Computed values

Calculations on an interstitial lithium atom in a-O0.6Sc0.4 with HSE06 (remark: this method missed its lab check; a learned potential made the glass; only 2 of 6 sites gave a value) yield a standard deviation over sites of the vertical level above valence band (charge 0 to +1) of 0.00 eV.

With HSE06, we obtain for gold on the titanium site in a-O0.6667Ti0.3333 (remark: this method missed its lab check; a learned potential made the glass) a standard deviation over sites of the vertical level above valence band (charge 0 to -1) of 0.22 eV, a standard deviation over sites of the vertical level above valence band (charge -1 to 0) of 0.08 eV, a standard deviation over sites of the vertical level above valence band (charge -1 to -2) of 0.18 eV, a standard deviation over sites of the vertical level above valence band (charge -2 to -1) of 0.34 eV, a standard deviation over sites of the vertical level above valence band (charge -2 to -3) of 0.30 eV and a standard deviation over sites of the vertical level above valence band (charge -3 to -2) of 0.37 eV.

Calculations on Sn on Zr's site in amorphous ZrO2 with HSE06 (remark: this method missed its lab check; a learned potential made the glass; only 2 of 6 sites gave a value) yield a standard deviation over sites of the vertical level above valence band (charge +1 to 0) of 0.21 eV.

With HSE06, we obtain for interstitial Cu in amorphous InGaZnO4 (remark: this method missed its lab check; a learned potential made the glass) a standard deviation over sites of the vertical level above valence band (charge +3 to +2) of 0.47 eV and a standard deviation over sites of the vertical level above valence band (charge +1 to +2) of 0.51 eV.

Calculations on S on Si's site in amorphous Si3N4 with HSE06 (remark: this method missed its lab check in oxides; a learned potential made the glass; only 3 of 6 sites gave a value) yield a standard deviation over sites of the vertical level above valence band (charge +2 to +1) of 0.15 eV.

Calculations on Ce on Hf's site in amorphous HfAl2O5 with HSE06 (remark: this method missed its lab check; a learned potential made the glass) yield a standard deviation over sites of the vertical level above valence band (charge +1 to 0) of 0.13 eV, a standard deviation over sites of the vertical level above valence band (charge 0 to -1) of 0.45 eV and a standard deviation over sites of the vertical level above valence band (charge -1 to 0) of 0.47 eV.

With HSE06, we obtain for O vacancy in amorphous Al2O3 (remark: this method missed its lab check; a learned potential made the glass) a standard deviation over sites of the vertical level above valence band (charge +1 to +2) of 0.67 eV, a standard deviation over sites of the vertical level above valence band (charge +1 to 0) of 0.41 eV, a standard deviation over sites of the vertical level above valence band (charge 0 to +1) of 0.54 eV, a standard deviation over sites of the vertical level above valence band (charge -1 to 0) of 0.38 eV and a standard deviation over sites of the vertical level above valence band (charge -2 to -1) of 0.74 eV.